Simulation summary

Crystal & Symmetry & Functional & Result & experiment \\
\hline
ordered Hg$_{0.25}$Cd$_{0.75}$O & Pmn2$_{1}$, orthorhombic & r²SCAN & E above hull 113 meV/atom; cohesive energy 2.82 eV/atom; DOS at E$_{F}$ 0.008 per eV per atom; bare electronic specific heat coefficient γ 0.038 mJ/(mol K²); density 7.53 g/cc; formation energy with SOC -0.940 eV/atom & - \\
TaSeS & R3m, rhombohedral & r²SCAN+rVV10 & E above hull 4 meV/atom; DOS at E$_{F}$ 0.52 per eV per atom; bare electronic specific heat coefficient γ 3.69 mJ/(mol K²); density 7.74 g/cc; formation energy with SOC -1.069 eV/atom & - \\
Fe5Co3 & Im-3m & r²SCAN & E above hull 0.0 meV/atom; cohesive energy 4.87 eV/atom; DOS at E$_{F}$ 0.24 per eV per atom; bare electronic specific heat coefficient γ 4.56 mJ/(mol K²); density 8.30 g/cc & - \\
IrRuMoW & Pmmm, orthorhombic & r²SCAN & E above hull 73 meV/atom; cohesive energy 6.89 eV/atom; DOS at E$_{F}$ 0.74 per eV per atom; bare electronic specific heat coefficient γ 7.00 mJ/(mol K²); density 16.15 g/cc; formation energy with SOC -0.130 eV/atom & - \\
Mn31Si12 & P321 & r²SCAN & E above hull 67 meV/atom; cohesive energy 3.87 eV/atom; DOS at E$_{F}$ 0.57 per eV per atom; bare electronic specific heat coefficient γ 57.6 mJ/(mol K²); density 6.00 g/cc & - \\
FeGe$_{3}$ & P$\bar{1}$, triclinic & r²SCAN & E above hull 277 meV/atom; cohesive energy 3.82 eV/atom; DOS at E$_{F}$ 0.24 per eV per atom; bare electronic specific heat coefficient γ 2.28 mJ/(mol K²); density 7.17 g/cc & - \\
Hf$_{6}$BAs$_{2}$ & P$\bar{6}$2m, hexagonal & r²SCAN & E above hull 10 meV/atom; cohesive energy 6.37 eV/atom; DOS at E$_{F}$ 0.23 per eV per atom; bare electronic specific heat coefficient γ 4.95 mJ/(mol K²); density 12.69 g/cc; formation energy with SOC -0.801 eV/atom & - \\
TiRh4In3 & I4/mmm & r²SCAN & E above hull 1 meV/atom; cohesive energy 4.85 eV/atom; DOS at E$_{F}$ 0.47 per eV per atom; bare electronic specific heat coefficient γ 8.80 mJ/(mol K²); density 10.44 g/cc & - \\
In$_{7}$MgBa$_{12}$ & R$\bar{3}$, rhombohedral & r²SCAN & E above hull 86 meV/atom; cohesive energy 2.51 eV/atom; DOS at E$_{F}$ 0.39 per eV per atom; bare electronic specific heat coefficient γ 18.4 mJ/(mol K²); density 4.27 g/cc & - \\
Mg4Rh & Pbam & r²SCAN & E above hull 105 meV/atom; cohesive energy 2.64 eV/atom; DOS at E$_{F}$ 0.40 per eV per atom; bare electronic specific heat coefficient γ 4.70 mJ/(mol K²); density 3.30 g/cc & - \\
Zn5Al3 & Cmmm & r²SCAN & E above hull 42 meV/atom; cohesive energy 2.22 eV/atom; DOS at E$_{F}$ 0.27 per eV per atom; bare electronic specific heat coefficient γ 5.20 mJ/(mol K²); density 5.61 g/cc & - \\
In$_{6}$Co$_{4}$Sr & Fmm2, orthorhombic & r²SCAN & E above hull 103 meV/atom; cohesive energy 3.28 eV/atom; DOS at E$_{F}$ 0.15 per eV per atom; bare electronic specific heat coefficient γ 3.7 mJ/(mol K²); density 7.43 g/cc & - \\
AuCo$_{3}$Sc$_{4}$ & P4/mmm, tetragonal & r²SCAN & E above hull 2 meV/atom; cohesive energy 4.66 eV/atom; DOS at E$_{F}$ 0.38 per eV per atom; bare electronic specific heat coefficient γ 7.12 mJ/(mol K²); density 6.95 g/cc; formation energy with SOC -0.458 eV/atom & - \\
ZnAg$_{2}$LiCl$_{6}$ & P1, triclinic & r²SCAN & E above hull 45 meV/atom; cohesive energy 2.74 eV/atom; DOS at E$_{F}$ 0.31 per eV per atom; bare electronic specific heat coefficient γ 7.4 mJ/(mol K²); density 3.65 g/cc & - \\
GaZr$_{5}$ & Cmmm, orthorhombic & r²SCAN & E above hull 70 meV/atom; cohesive energy 5.41 eV/atom; DOS at E$_{F}$ 1.10 per eV per atom; bare electronic specific heat coefficient γ 15.60 mJ/(mol K²); density 6.76 g/cc & - \\
Ga$_{7}$Ba$_{2}$Si & P$\bar{4}$m2, tetragonal & r²SCAN & E above hull 32 meV/atom; cohesive energy 3.31 eV/atom; DOS at E$_{F}$ 0.24 per eV per atom; bare electronic specific heat coefficient γ 5.6 mJ/(mol K²); density 5.92 g/cc & - \\
Ga$_{2}$YLa$_{2}$ & P4/mbm, tetragonal & r²SCAN & E above hull 32 meV/atom; cohesive energy 4.11 eV/atom; DOS at E$_{F}$ 1.02 per eV per atom; bare electronic specific heat coefficient γ 11.95 mJ/(mol K²); density 5.85 g/cc & - \\
Ag$_{2}$KSbBr$_{8}$ & P$\bar{1}$, triclinic & r²SCAN+rVV10 & E above hull 62 meV/atom; cohesive energy 2.50 eV/atom; DOS at E$_{F}$ 0.32 per eV per atom; bare electronic specific heat coefficient γ 9.0 mJ/(mol K²); density 4.58 g/cc; formation energy with SOC -0.666 eV/atom & - \\
Ni$_{5}$P & C2/m, monoclinic & r²SCAN & E above hull 61 meV/atom; cohesive energy 4.67 eV/atom; DOS at E$_{F}$ 0.91 per eV per atom; bare electronic specific heat coefficient γ 12.84 mJ/(mol K²); density 8.56 g/cc & - \\
IrB$_{3}$ & P6$_{3}$/mmc, hexagonal & r²SCAN & E above hull 110 meV/atom; cohesive energy 6.45 eV/atom; DOS at E$_{F}$ 0.41 per eV per atom; bare electronic specific heat coefficient γ 3.92 mJ/(mol K²); density 10.93 g/cc; formation energy with SOC -0.020 eV/atom & - \\
Ga$_{2}$V$_{3}$HfN$_{2}$ & P3m1, trigonal & r²SCAN & E above hull 106 meV/atom; cohesive energy 5.35 eV/atom; DOS at E$_{F}$ 0.55 per eV per atom; bare electronic specific heat coefficient γ 10.32 mJ/(mol K²); density 8.18 g/cc; formation energy with SOC -0.898 eV/atom & - \\
V$_{3}$Ag$_{2}$SbS$_{6}$ & Amm2, orthorhombic & r²SCAN & E above hull 57 meV/atom; cohesive energy 4.13 eV/atom; DOS at E$_{F}$ 0.55 per eV per atom; bare electronic specific heat coefficient γ 15.6 mJ/(mol K²); density 5.32 g/cc; formation energy with SOC -0.791 eV/atom & - \\
Ti$_{4}$PuCa$_{3}$O$_{12}$ & Pm, monoclinic & r²SCAN+U & E above hull 0.0 meV/atom; DOS at E$_{F}$ 0.15 per eV per atom; bare electronic specific heat coefficient γ 7.2 mJ/(mol K²); density 5.44 g/cc; Fermi-level DOS including spin-orbit effects 0.16 per eV per atom & - \\
Ni$_{6}$La$_{12}$P & Im$\bar{3}$, cubic & r²SCAN & E above hull 82 meV/atom; cohesive energy 4.43 eV/atom; DOS at E$_{F}$ 1.14 per eV per atom; bare electronic specific heat coefficient γ 51.1 mJ/(mol K²); density 6.57 g/cc & - \\
Al$_{6}$AgPdBa$_{2}$ & R$\bar{3}$m, rhombohedral & r²SCAN & E above hull 38 meV/atom; cohesive energy 3.66 eV/atom; DOS at E$_{F}$ 0.23 per eV per atom; bare electronic specific heat coefficient γ 5.3 mJ/(mol K²); density 4.58 g/cc & - \\
Ga$_{4}$Cu$_{3}$RhSr$_{2}$ & P$\bar{4}$m2, tetragonal & r²SCAN & E above hull 57 meV/atom; cohesive energy 3.61 eV/atom; DOS at E$_{F}$ 0.47 per eV per atom; bare electronic specific heat coefficient γ 11.1 mJ/(mol K²); density 6.62 g/cc & - \\
Zr2V3Ge4 & Pnma & r²SCAN & E above hull 0.0 meV/atom; cohesive energy 5.22 eV/atom; DOS at E$_{F}$ 0.40 per eV per atom; bare electronic specific heat coefficient γ 8.55 mJ/(mol K²); density 7.25 g/cc & - \\
TaAlBiO$_{6}$ & P312, trigonal & r²SCAN & E above hull 111 meV/atom; cohesive energy 5.86 eV/atom; DOS at E$_{F}$ 0.31 per eV per atom; bare electronic specific heat coefficient γ 6.66 mJ/(mol K²); density 7.97 g/cc; formation energy with SOC -2.368 eV/atom & - \\
AgRh$_{3}$Sc$_{4}$ & P4/mmm, tetragonal & r²SCAN & E above hull 2 meV/atom; cohesive energy 5.28 eV/atom; DOS at E$_{F}$ 0.41 per eV per atom; bare electronic specific heat coefficient γ 7.76 mJ/(mol K²); density 7.11 g/cc & - \\
Mg7Zn3 & C2/m & r²SCAN & E above hull 37 meV/atom; cohesive energy 1.68 eV/atom; DOS at E$_{F}$ 0.34 per eV per atom; bare electronic specific heat coefficient γ 7.9 mJ/(mol K²); density 3.12 g/cc & Mg7Zn3 (amorphous): density 2.92 g/cm³ \\
Fe$_{2}$SbTe$_{3}$ & Pm, monoclinic & r²SCAN & E above hull 96 meV/atom; cohesive energy 3.14 eV/atom; DOS at E$_{F}$ 0.10 per eV per atom; bare electronic specific heat coefficient γ 1.44 mJ/(mol K²); density 7.98 g/cc; formation energy with SOC -0.022 eV/atom & - \\
CaRh3Si7 & R-3c & r²SCAN & E above hull 15 meV/atom; cohesive energy 5.26 eV/atom; DOS at E$_{F}$ 0.23 per eV per atom; bare electronic specific heat coefficient γ 6.1 mJ/(mol K²); density 5.47 g/cc & - \\